## ScTi2Zn6 (P6/mmm, No. 191)
r2SCAN meta-GGA results
unscreened Drude plasma energy: 3.89 eV
lowest unscreened intraband plasma energy over electric-field directions: 2.91 eV
energy of the lowest-lying plasmon: 14.76 eV
solar absorptance at zero transmittance: 45 %
daylight transmittance of a 10 nm film: 26 %
hyperbolic bandwidth: 0.00 eV

## YCu2Sn2 (P2_1/m, No. 11)
r2SCAN meta-GGA results
unscreened Drude plasma energy: 4.75 eV
lowest unscreened intraband plasma energy over electric-field directions: 4.16 eV
energy of the lowest-lying plasmon: 13.47 eV
Q_LSP (−ε′/ε″) at 633 nm: 0.03
solar absorptance at zero transmittance: 40 %
daylight transmittance of a 10 nm film: 22 %

## YbIrSn (P-62m, No. 189)
r2SCAN meta-GGA results
unscreened Drude plasma energy: 2.37 eV
lowest unscreened intraband plasma energy over electric-field directions: 2.23 eV
energy of the lowest-lying plasmon: 14.95 eV
Q_LSP (−ε′/ε″) at 633 nm: 0.05
solar absorptance at zero transmittance: 42 %
daylight transmittance of a 10 nm film: 29 %

## Y2Ag3Zn (Fmmm, No. 69)
r2SCAN meta-GGA results
unscreened Drude plasma energy: 4.67 eV
lowest unscreened intraband plasma energy over electric-field directions: 4.03 eV
energy of the lowest-lying plasmon: 11.74 eV
Q_LSP (−ε′/ε″) at 633 nm: 1.3
solar absorptance at zero transmittance: 29 %
daylight transmittance of a 10 nm film: 44 %

## Ta10Ge6C (P-31m, No. 162)
r2SCAN meta-GGA results
unscreened Drude plasma energy: 3.39 eV
lowest unscreened intraband plasma energy over electric-field directions: 3.28 eV
energy of the lowest-lying plasmon: 20.82 eV
solar absorptance at zero transmittance: 42 %
daylight transmittance of a 10 nm film: 20 %
hyperbolic bandwidth: 0.00 eV

## Y6SnGe2S3 (C2/m, No. 12)
r2SCAN meta-GGA results
unscreened Drude plasma energy: 2.27 eV
lowest unscreened intraband plasma energy over electric-field directions: 2.00 eV
energy of the lowest-lying plasmon: 15.85 eV
solar absorptance at zero transmittance: 60 %
daylight transmittance of a 10 nm film: 40 %
hyperbolic bandwidth: 0.00 eV

## Ca3Zn8Sn3 (Immm, No. 71)
r2SCAN meta-GGA results
unscreened Drude plasma energy: 4.66 eV
lowest unscreened intraband plasma energy over electric-field directions: 3.41 eV
energy of the lowest-lying plasmon: 12.68 eV
Q_LSP (−ε′/ε″) at 633 nm: 0.44
solar absorptance at zero transmittance: 31 %
daylight transmittance of a 10 nm film: 20 %

## RhPt3Sb4 (P2/m, No. 10)
r2SCAN meta-GGA results
unscreened Drude plasma energy: 5.80 eV
lowest unscreened intraband plasma energy over electric-field directions: 5.50 eV
Q_LSP (−ε′/ε″) at 633 nm: 0.71
solar absorptance at zero transmittance: 32 %
daylight transmittance of a 10 nm film: 28 %
average imaginary part of the interband relative permittivity (800–2500 nm): 39

## WRh8 (I4/mmm, No. 139)
r2SCAN meta-GGA results
unscreened Drude plasma energy: 5.35 eV
lowest unscreened intraband plasma energy over electric-field directions: 5.10 eV
energy of the lowest-lying plasmon: 9.85 eV
Q_LSP (−ε′/ε″) at 633 nm: 0.42
solar absorptance at zero transmittance: 23 %
daylight transmittance of a 10 nm film: 8 %

## Y2Cd3Pb3 (Pmmm, No. 47)
r2SCAN meta-GGA results
unscreened Drude plasma energy: 5.38 eV
lowest unscreened intraband plasma energy over electric-field directions: 5.31 eV
energy of the lowest-lying plasmon: 12.12 eV
Q_LSP (−ε′/ε″) at 633 nm: 0.71
solar absorptance at zero transmittance: 28 %
daylight transmittance of a 10 nm film: 23 %

## CaPdGa2Ge (Imm2, No. 44)
r2SCAN meta-GGA results
unscreened Drude plasma energy: 4.91 eV
lowest unscreened intraband plasma energy over electric-field directions: 4.74 eV
energy of the lowest-lying plasmon: 14.28 eV
solar absorptance at zero transmittance: 45 %
daylight transmittance of a 10 nm film: 23 %
hyperbolic bandwidth: 0.00 eV

## Sc7In3N2 (Cmmm)
r2SCAN meta-GGA results
unscreened Drude plasma energy: 2.09 eV
lowest unscreened intraband plasma energy over electric-field directions: 1.76 eV
energy of the lowest-lying plasmon: 14.00 eV
solar absorptance at zero transmittance: 52 %
daylight transmittance of a 10 nm film: 26 %
hyperbolic bandwidth: 0.00 eV

## In15Bi4Sb (P4/mmm, No. 123)
r2SCAN+rVV10 results
unscreened Drude plasma energy: 7.33 eV
lowest unscreened intraband plasma energy over electric-field directions: 6.48 eV
energy of the lowest-lying plasmon: 11.30 eV
Q_LSP (−ε′/ε″) at 633 nm: 1.5
solar absorptance at zero transmittance: 16 %
daylight transmittance of a 10 nm film: 15 %

## BaCaGa4 (Immm, No. 71)
r2SCAN meta-GGA results
unscreened Drude plasma energy: 3.37 eV
lowest unscreened intraband plasma energy over electric-field directions: 2.28 eV
energy of the lowest-lying plasmon: 11.17 eV
Q_LSP (−ε′/ε″) at 633 nm: 0.21
solar absorptance at zero transmittance: 53 %
daylight transmittance of a 10 nm film: 47 %

## LaCrAl5 (P4/mmm, No. 123)
r2SCAN meta-GGA results
unscreened Drude plasma energy: 3.24 eV
lowest unscreened intraband plasma energy over electric-field directions: 1.83 eV
energy of the lowest-lying plasmon: 14.40 eV
Q_LSP (−ε′/ε″) at 633 nm: 0.15
solar absorptance at zero transmittance: 38 %
daylight transmittance of a 10 nm film: 17 %

## Fe2CuGa (I4/mmm, No. 139)
r2SCAN meta-GGA results
unscreened Drude plasma energy: 6.24 eV
lowest unscreened intraband plasma energy over electric-field directions: 5.99 eV
energy of the lowest-lying plasmon: 16.60 eV
Q_LSP (−ε′/ε″) at 633 nm: 0.38
solar absorptance at zero transmittance: 36 %
daylight transmittance of a 10 nm film: 29 %

## Nb3IrN (Cmcm, No. 63)
r2SCAN meta-GGA results
unscreened Drude plasma energy: 3.62 eV
lowest unscreened intraband plasma energy over electric-field directions: 3.27 eV
energy of the lowest-lying plasmon: 15.35 eV
Q_LSP (−ε′/ε″) at 633 nm: 0.00
solar absorptance at zero transmittance: 38 %
daylight transmittance of a 10 nm film: 17 %

## W4Mo3 (C2/m, No. 12)
r2SCAN meta-GGA results
unscreened Drude plasma energy: 7.47 eV
lowest unscreened intraband plasma energy over electric-field directions: 7.24 eV
energy of the lowest-lying plasmon: 10.70 eV
solar absorptance at zero transmittance: 36 %
daylight transmittance of a 10 nm film: 16 %
hyperbolic bandwidth: 0.00 eV

## AgTiS2 (R-3m, No. 166)
r2SCAN meta-GGA results
unscreened Drude plasma energy: 3.64 eV
energy of the lowest-lying plasmon: 18.29 eV
interband absorption edge: 0.35 eV
solar absorptance at zero transmittance: 63 %
daylight transmittance of a 10 nm film: 58 %
hyperbolic bandwidth: 0.00 eV

## Sr2Ca2Au3 (R-3m)
r2SCAN meta-GGA results
unscreened Drude plasma energy: 3.34 eV
Q_LSP (−ε′/ε″) at 633 nm: 1.8
solar absorptance at zero transmittance: 35 %
daylight transmittance of a 10 nm film: 61 %
hyperbolic bandwidth: 0.00 eV

## CeRuSi (P4/nmm)
r2SCAN meta-GGA results
unscreened Drude plasma energy: 2.87 eV
lowest unscreened intraband plasma energy over electric-field directions: 2.81 eV
energy of the lowest-lying plasmon: 15.60 eV
solar absorptance at zero transmittance: 49 %
daylight transmittance of a 10 nm film: 27 %
hyperbolic bandwidth: 0.00 eV

## ZrCuAgZn (F-43m, No. 216)
r2SCAN meta-GGA results
unscreened Drude plasma energy: 4.39 eV
energy of the lowest-lying plasmon: 13.69 eV
Q_LSP (−ε′/ε″) at 633 nm: 0.03
solar absorptance at zero transmittance: 47 %
daylight transmittance of a 10 nm film: 35 %
average imaginary part of the interband relative permittivity (800–2500 nm): 27

## Ti2RhPt5 (Pbam)
r2SCAN meta-GGA results
unscreened Drude plasma energy: 3.35 eV
lowest unscreened intraband plasma energy over electric-field directions: 3.26 eV
solar absorptance at zero transmittance: 38 %
daylight transmittance of a 10 nm film: 8 %
hyperbolic bandwidth: 0.00 eV
average imaginary part of the interband relative permittivity (800–2500 nm): 35

## Mg2Rh5PtB2 (P4/mbm)
r2SCAN meta-GGA results
unscreened Drude plasma energy: 4.24 eV
lowest unscreened intraband plasma energy over electric-field directions: 2.63 eV
energy of the lowest-lying plasmon: 15.95 eV
Q_LSP (−ε′/ε″) at 633 nm: 0.16
solar absorptance at zero transmittance: 39 %
daylight transmittance of a 10 nm film: 21 %

## Y3Sb2As (I4/mmm, No. 139)
r2SCAN+rVV10 results
unscreened Drude plasma energy: 1.93 eV
energy of the lowest-lying plasmon: 15.43 eV
solar absorptance at zero transmittance: 61 %
daylight transmittance of a 10 nm film: 37 %
hyperbolic bandwidth: 0.00 eV
average imaginary part of the interband relative permittivity (800–2500 nm): 8.3

## LaY2Pt9 (R-3m, No. 166)
r2SCAN meta-GGA results
unscreened Drude plasma energy: 3.13 eV
lowest unscreened intraband plasma energy over electric-field directions: 2.60 eV
Q_LSP (−ε′/ε″) at 633 nm: 0.10
solar absorptance at zero transmittance: 37 %
daylight transmittance of a 10 nm film: 17 %
hyperbolic bandwidth: 0.00 eV

## Au3GeBi (Imma, No. 74)
r2SCAN meta-GGA results
unscreened Drude plasma energy: 5.46 eV
lowest unscreened intraband plasma energy over electric-field directions: 3.41 eV
energy of the lowest-lying plasmon: 10.51 eV
Q_LSP (−ε′/ε″) at 633 nm: 0.37
solar absorptance at zero transmittance: 33 %
daylight transmittance of a 10 nm film: 20 %

## Ni2RuIr (Cm, No. 8)
r2SCAN meta-GGA results
unscreened Drude plasma energy: 5.57 eV
lowest unscreened intraband plasma energy over electric-field directions: 3.46 eV
Q_LSP (−ε′/ε″) at 633 nm: 0.73
solar absorptance at zero transmittance: 23 %
daylight transmittance of a 10 nm film: 10 %
hyperbolic bandwidth: 0.00 eV

## W2CuP3 (C2/m, No. 12)
r2SCAN meta-GGA results
unscreened Drude plasma energy: 2.75 eV
lowest unscreened intraband plasma energy over electric-field directions: 2.53 eV
energy of the lowest-lying plasmon: 22.20 eV
solar absorptance at zero transmittance: 46 %
daylight transmittance of a 10 nm film: 26 %
hyperbolic bandwidth: 0.00 eV

## Sc4ZrCu (P4/mmm, No. 123)
r2SCAN meta-GGA results
unscreened Drude plasma energy: 2.95 eV
lowest unscreened intraband plasma energy over electric-field directions: 2.06 eV
energy of the lowest-lying plasmon: 13.61 eV
Q_LSP (−ε′/ε″) at 633 nm: 0.42
solar absorptance at zero transmittance: 40 %
daylight transmittance of a 10 nm film: 39 %

## Sr3Pt2Zn3 (Cmcm, No. 63)
r2SCAN meta-GGA results
unscreened Drude plasma energy: 3.12 eV
lowest unscreened intraband plasma energy over electric-field directions: 2.30 eV
energy of the lowest-lying plasmon: 6.68 eV
Q_LSP (−ε′/ε″) at 633 nm: 0.29
solar absorptance at zero transmittance: 41 %
daylight transmittance of a 10 nm film: 33 %

## Ni8Ge2Sb (C2/m, No. 12)
r2SCAN meta-GGA results
unscreened Drude plasma energy: 4.15 eV
lowest unscreened intraband plasma energy over electric-field directions: 3.68 eV
energy of the lowest-lying plasmon: 17.76 eV
Q_LSP (−ε′/ε″) at 633 nm: 0.23
solar absorptance at zero transmittance: 40 %
daylight transmittance of a 10 nm film: 31 %